Computed values

Q: What does r²SCAN with HSE06's shift give for amorphous Ti-La-O (cation ratio Ti:La = 92:8) (remark: a learned potential made the glass)?
A: The calculated Tauc band gap is 4.052 eV and the real part of the refractive index at 633 nm is 2.396.

Q: What does r²SCAN with HSE06's shift give for amorphous Hf-Si-Al-O (cation ratio Hf:Si:Al = 74:19:7) (remark: a learned potential made the glass)?
A: The calculated Tauc band gap is 5.72 eV and the real part of the refractive index at 633 nm is 1.937.

Q: What does r²SCAN with HSE06's shift give for amorphous Al36La33Hf31 oxynitride with 26% N (remark: a learned potential made the glass)?
A: The calculated Tauc band gap is 4.117 eV and the real part of the refractive index at 633 nm is 2.106.

Task: estimate the r²SCAN with HSE06's shift result for amorphous Nb-Ti-Zn-O (cation ratio Nb:Ti:Zn = 56:38:6) (remark: a learned potential made the glass).
Answer: calculated Tauc band gap 4.089 eV and real part of the refractive index at 633 nm 2.257